Simulation summary

EAM (force field) gives Cu3Ni (Pmmn) a unit cell volume of 94.82 Å³, a number of formula units Z of 2 and a volume per atom of 11.85 Å³.
revPBE predicts that AlGaInAs3 (P3m1) has a unit cell volume of 159.5 Å³ and a number of atoms in the cell of 6.
HSE gives ZrAg2In (P2/m) a unit cell volume (Z = 1) of 81.06 Å³ and a volume per atom of 20.27 Å³.
PET-MAD (a learned potential that was trained on r2SCAN), at its own relaxed structure and not DFT's predicts that Hf3Si2 (P4/mbm) has a unit cell volume (10 atoms) of 179.4 Å³.
LDA predicts that 2H-tungsten ditelluride has a unit cell volume of 143.2 Å³ and a number of atoms in the cell of 6.
GGA-PBEsol gives Ni3PdFeMn3 (P4mm) a unit cell volume of 97.54 Å³, a number of formula units Z of 1 and a volume per atom of 12.19 Å³.
PET-OMat-S+D3(BJ) (machine-learned potential) predicts that Y4ScAlN6 (C2/m) has a unit cell volume (24 atoms) of 311.9 Å³.
GGA-PBEsol predicts that Ba8As4OH2 (I4/mmm) has a unit cell volume of 891.5 Å³ and a number of formula units Z of 2.
PBE+U predicts that Pd6Eu12Ge (Im-3) has a unit cell volume of 1210 Å³, a number of formula units Z of 2 and a volume per atom of 31.84 Å³.
MACE-MPA-0 (machine-learned potential) predicts that Ga2CuPS2 (I-4m2) has a unit cell volume (12 atoms) of 238.3 Å³ and a volume per atom of 19.86 Å³.
r2SCAN+rVV10 gives Ga2Ru4KAs2 (I4/mmm) a unit cell volume of 314.3 Å³, a number of atoms in the cell of 18 and a volume per atom of 17.46 Å³.
optB86b-vdW gives S (sulfur) (Cmcm) a unit cell volume of 188.7 Å³, a number of atoms in the cell of 8 and a volume per atom of 23.59 Å³.
MACE-MPA-0 (machine-learned potential) gives Mn5S4Se (R3m) a unit cell volume (hexagonal axes) of 707.4 Å³ and a number of formula units Z of 3.
r²SCAN gives BeCo3Ge2 (Amm2) a unit cell volume (Z = 2) of 154.7 Å³ and a volume per atom of 12.89 Å³.
PET-OMat-S (machine-learned potential) gives B6PN3Sb2 (P3m1) a unit cell volume (Z = 1) of 129.6 Å³.
GGA-PBEsol predicts that Al5GaSb6 (P3m1) has a unit cell volume (Z = 1) of 350.6 Å³.
r²SCAN predicts that SnAl2SrO6 (R32) has a unit cell volume (hexagonal axes, Z = 3) of 312.2 Å³.
PET-OMat-S (machine-learned potential) predicts that B1 hafnium carbide has a unit cell volume (8 atoms) of 100.2 Å³.
r2SCAN+rVV10 predicts that CdCuLaAs2 (P3m1) has a unit cell volume (5 atoms) of 114.2 Å³ and a volume per atom of 22.85 Å³.
LDA predicts that Pb2Sn2S3Se (R3m) has a unit cell volume (hexagonal axes, 24 atoms) of 585.6 Å³ and a volume per atom of 24.40 Å³.
LAK predicts that B11 AuTi (P4/nmm) has a unit cell volume of 70.46 Å³ and a number of atoms in the cell of 4.
LDA gives Mg2HgBeTe4 (R3m) a unit cell volume (hexagonal axes, 24 atoms) of 715.2 Å³ and a volume per atom of 29.80 Å³.
GGA-PBEsol gives GeSi3O8 (P3) a unit cell volume of 195.8 Å³, a number of atoms in the cell of 12 and a volume per atom of 16.32 Å³.
PET-OMat-S (machine-learned potential) gives Ni4Fe3Mn3 (P4/mmm) a unit cell volume of 111.5 Å³, a number of atoms in the cell of 10 and a volume per atom of 11.15 Å³.
SevenNet-l3i5 (machine-learned potential) gives Ta2WRu (Fm-3m) a unit cell volume (Z = 4) of 265.1 Å³.
MACE-MPA-0 (machine-learned potential) predicts that hexagonal PrH3O3 has a unit cell volume (Z = 2) of 141.9 Å³ and a volume per atom of 10.14 Å³.
r2SCAN+rVV10 predicts that CuInSe2 (P-4m2) has a unit cell volume (Z = 1) of 96.84 Å³.
GGA-PBE predicts that Pt6CaB2 (Cmcm) has a unit cell volume of 613.1 Å³, a number of atoms in the cell of 36 and a volume per atom of 17.03 Å³.
r²SCAN gives TlRu2Ge2 (I4/mmm) a unit cell volume of 178.6 Å³ and a number of atoms in the cell of 10.
HSE gives SnGe2Si (I-42d) a unit cell volume of 394.6 Å³, a number of atoms in the cell of 16 and a volume per atom of 24.66 Å³.
r²SCAN predicts that Cu3CaSi4O12 (Im-3) has a unit cell volume of 333.9 Å³, a number of atoms in the cell of 40 and a volume per atom of 8.346 Å³.
GGA-PBEsol gives Li2ZrO3 (C2/c) a unit cell volume (24 atoms) of 285.3 Å³ and a volume per atom of 11.89 Å³.